Calculations on C<sub>3</sub>H<sub>6</sub>S<sub>4</sub> (space group P2<sub>1</sub>/c) with r2SCAN+rVV10 yield a C<sub>11</sub> of 27.0 GPa, a C<sub>12</sub> of 9.0 GPa, a C<sub>13</sub> of 6.2 GPa, a C<sub>22</sub> of 32.6 GPa, a C<sub>23</sub> of 3.6 GPa and a C<sub>33</sub> of 31.9 GPa. With r²SCAN, we obtain for La<sub>6</sub>CrGe<sub>2</sub>S<sub>14</sub> (space group P1) a C<sub>24</sub> of 0.3 GPa, a C<sub>25</sub> of -2.5 GPa, a C<sub>26</sub> of -1.5 GPa, a C<sub>34</sub> of -1.0 GPa, a C<sub>35</sub> of 1.5 GPa and a C<sub>36</sub> of 1.2 GPa. With r²SCAN, we obtain for VMo6 (space group R-3m) a C<sub>11</sub> of 411 GPa, a C<sub>12</sub> of 178 GPa, a C<sub>13</sub> of 198 GPa, a C<sub>33</sub> of 391 GPa, a C<sub>44</sub> of 139 GPa and a C<sub>14</sub> of -30.6 GPa. With r²SCAN, we obtain for LiInF<sub>4</sub> (space group Pbcn) a C<sub>44</sub> of 28.1 GPa, a C<sub>55</sub> of 66.0 GPa and a C<sub>66</sub> of 39.4 GPa. Calculations on RuScSr2O6 (space group #12) with r²SCAN yield a C<sub>11</sub> of 286 GPa, a C<sub>12</sub> of 92.8 GPa, a C<sub>13</sub> of 117 GPa, a C<sub>22</sub> of 283 GPa, a C<sub>23</sub> of 114 GPa and a C<sub>33</sub> of 279 GPa. Calculations on AgGa<sub>4</sub>Sn (space group C2/m) with r²SCAN yield a C<sub>46</sub> of 1.2 GPa. With r2SCAN+U, we obtain for VO(H2PO4)2 (space group P4/ncc) a C<sub>11</sub> of 113 GPa, a C<sub>12</sub> of 40.4 GPa, a C<sub>13</sub> of 28.5 GPa, a C<sub>33</sub> of 55.8 GPa, a C<sub>44</sub> of 24.4 GPa and a C<sub>66</sub> of 76.7 GPa. With r²SCAN, we obtain for lanthanum magnesium titanate (space group P2<sub>1</sub>/c) a C<sub>11</sub> of 302 GPa, a C<sub>12</sub> of 103 GPa, a C<sub>13</sub> of 117 GPa, a C<sub>22</sub> of 238 GPa, a C<sub>23</sub> of 91.1 GPa and a C<sub>33</sub> of 271 GPa. With r²SCAN, we obtain for YSc2Se4 (space group P2/m) a C<sub>44</sub> of 47.2 GPa, a C<sub>55</sub> of 51.0 GPa, a C<sub>66</sub> of 41.6 GPa, a C<sub>15</sub> of -20.7 GPa, a C<sub>25</sub> of 14.1 GPa and a C<sub>35</sub> of -7.2 GPa. With r²SCAN, we obtain for AgBi3O2(PO4)2 (space group P1) a C<sub>44</sub> of 24.7 GPa, a C<sub>55</sub> of 27.6 GPa, a C<sub>66</sub> of 29.6 GPa, a C<sub>14</sub> of -4.4 GPa, a C<sub>15</sub> of -8.1 GPa and a C<sub>16</sub> of 6.8 GPa. With r2SCAN+rVV10, we obtain for In<sub>5</sub>P<sub>3</sub>S<sub>3</sub> (space group Pmm2) a C<sub>11</sub> of 94.4 GPa, a C<sub>12</sub> of 14.5 GPa, a C<sub>13</sub> of 31.4 GPa, a C<sub>22</sub> of 85.5 GPa, a C<sub>23</sub> of 30.6 GPa and a C<sub>33</sub> of 55.7 GPa. With r²SCAN, we obtain for Sc3Pt2Si4 (space group C2/m) a C<sub>46</sub> of -15.2 GPa. With r²SCAN, we obtain for BaAuAlSn<sub>2</sub> (space group I4mm) a C<sub>11</sub> of 84.6 GPa, a C<sub>12</sub> of 41.6 GPa, a C<sub>13</sub> of 49.8 GPa, a C<sub>33</sub> of 82.6 GPa, a C<sub>44</sub> of 40.0 GPa and a C<sub>66</sub> of 30.6 GPa. Calculations on Cd<sub>3</sub>PI<sub>2</sub>Br (space group Pm) with r2SCAN+rVV10 yield a C<sub>44</sub> of 7.7 GPa, a C<sub>55</sub> of 3.1 GPa, a C<sub>66</sub> of 8.6 GPa, a C<sub>15</sub> of -2.1 GPa, a C<sub>25</sub> of -1.6 GPa and a C<sub>35</sub> of -3.3 GPa. With r²SCAN, we obtain for MgAu2Zn (space group Fm-3m) a C<sub>11</sub> of 122 GPa, a C<sub>12</sub> of 106 GPa and a C<sub>44</sub> of 54.8 GPa. Calculations on BaMgCoF6 (space group C2/c) with r2SCAN+U yield a C<sub>11</sub> of 102 GPa, a C<sub>12</sub> of 57.0 GPa, a C<sub>13</sub> of 49.4 GPa, a C<sub>22</sub> of 104 GPa, a C<sub>23</sub> of 49.6 GPa and a C<sub>33</sub> of 83.9 GPa. Calculations on tantalum diarsenide (space group C2/m) with r²SCAN yield a C<sub>44</sub> of 131 GPa, a C<sub>55</sub> of 101 GPa, a C<sub>66</sub> of 91.2 GPa, a C<sub>15</sub> of -0.3 GPa, a C<sub>25</sub> of 17.0 GPa and a C<sub>35</sub> of -5.4 GPa. With r2SCAN+rVV10, we obtain for YPSe<sub>2</sub>S<sub>2</sub> (space group P-1) a C<sub>44</sub> of 7.5 GPa, a C<sub>55</sub> of 11.2 GPa, a C<sub>66</sub> of 14.9 GPa, a C<sub>14</sub> of 3.3 GPa, a C<sub>15</sub> of -4.9 GPa and a C<sub>16</sub> of -11.9 GPa. With r2SCAN+rVV10, we obtain for C<sub>4</sub>H<sub>4</sub>AgF<sub>4</sub>N<sub>2</sub>NbO (space group Cmce) (remark: elastically unstable) a C<sub>11</sub> of 97.1 GPa, a C<sub>12</sub> of 5.6 GPa, a C<sub>13</sub> of 20.9 GPa, a C<sub>22</sub> of 45.2 GPa, a C<sub>23</sub> of 18.0 GPa and a C<sub>33</sub> of 42.1 GPa. Calculations on ZrZnAl (space group P-6m2) with r²SCAN yield a C<sub>11</sub> of 232 GPa, a C<sub>12</sub> of 54.2 GPa, a C<sub>13</sub> of 74.7 GPa, a C<sub>33</sub> of 182 GPa and a C<sub>44</sub> of 107 GPa. Calculations on Ca<sub>2</sub>Ag<sub>4</sub>InSn<sub>3</sub> (space group P-4m2) with r²SCAN yield a C<sub>11</sub> of 68.6 GPa, a C<sub>12</sub> of 43.4 GPa, a C<sub>13</sub> of 58.5 GPa, a C<sub>33</sub> of 88.5 GPa, a C<sub>44</sub> of 17.4 GPa and a C<sub>66</sub> of 24.4 GPa. Calculations on ZnBeTe<sub>2</sub> (space group R3m) with r2SCAN+rVV10 yield a C<sub>11</sub> of 102 GPa, a C<sub>12</sub> of 34.0 GPa, a C<sub>13</sub> of 29.2 GPa, a C<sub>33</sub> of 116 GPa, a C<sub>44</sub> of 28.4 GPa and a C<sub>14</sub> of -8.8 GPa. Calculations on Mg<sub>2</sub>PdBi<sub>2</sub> (space group Ibam) with r²SCAN yield a C<sub>44</sub> of 17.2 GPa, a C<sub>55</sub> of 11.5 GPa and a C<sub>66</sub> of 12.5 GPa. Calculations on Y<sub>2</sub>Pd<sub>4</sub>ZnSn<sub>3</sub> (space group P-4m2) with r²SCAN yield a C<sub>11</sub> of 126 GPa, a C<sub>12</sub> of 85.2 GPa, a C<sub>13</sub> of 107 GPa, a C<sub>33</sub> of 142 GPa, a C<sub>44</sub> of 25.1 GPa and a C<sub>66</sub> of 24.1 GPa. With r²SCAN, we obtain for CoSi (space group P21/c) a C<sub>44</sub> of 145 GPa, a C<sub>55</sub> of 123 GPa, a C<sub>66</sub> of 162 GPa, a C<sub>15</sub> of 6.7 GPa, a C<sub>25</sub> of 1.6 GPa and a C<sub>35</sub> of -24.6 GPa. Calculations on Cu3Cr2O8 (space group P-1) with r2SCAN+U yield a C<sub>44</sub> of 42.3 GPa, a C<sub>55</sub> of 33.9 GPa, a C<sub>66</sub> of 48.8 GPa, a C<sub>14</sub> of -5.5 GPa, a C<sub>15</sub> of 30.9 GPa and a C<sub>16</sub> of -8.3 GPa. Calculations on K3TbSi2O7 (space group P63/mcm) with r²SCAN yield a C<sub>11</sub> of 162 GPa, a C<sub>12</sub> of 66.9 GPa, a C<sub>13</sub> of 58.2 GPa, a C<sub>33</sub> of 173 GPa and a C<sub>44</sub> of 48.2 GPa. Calculations on Hf2GaAl (space group P21/m) with r²SCAN yield a C<sub>44</sub> of 133 GPa, a C<sub>55</sub> of 76.4 GPa, a C<sub>66</sub> of 81.4 GPa, a C<sub>15</sub> of -1.0 GPa, a C<sub>25</sub> of -15.6 GPa and a C<sub>35</sub> of 23.2 GPa. With r²SCAN, we obtain for Nb2V3P2 (space group C2/m) a C<sub>46</sub> of 3.3 GPa. Calculations on SnSb<sub>4</sub>Te<sub>7</sub> (space group P-3m1) with r2SCAN+rVV10 yield a C<sub>11</sub> of 78.2 GPa, a C<sub>12</sub> of 19.6 GPa, a C<sub>13</sub> of 21.1 GPa, a C<sub>33</sub> of 37.6 GPa, a C<sub>44</sub> of 24.9 GPa and a C<sub>14</sub> of 12.6 GPa. With r²SCAN, we obtain for sodium yttrium orthosilicate (space group Pnma) a C<sub>44</sub> of 49.6 GPa, a C<sub>55</sub> of 59.3 GPa and a C<sub>66</sub> of 55.8 GPa. Calculations on CuInTiS<sub>4</sub> (space group Imma) with r²SCAN yield a C<sub>11</sub> of 146 GPa, a C<sub>12</sub> of 49.7 GPa, a C<sub>13</sub> of 59.6 GPa, a C<sub>22</sub> of 143 GPa, a C<sub>23</sub> of 72.0 GPa and a C<sub>33</sub> of 120 GPa.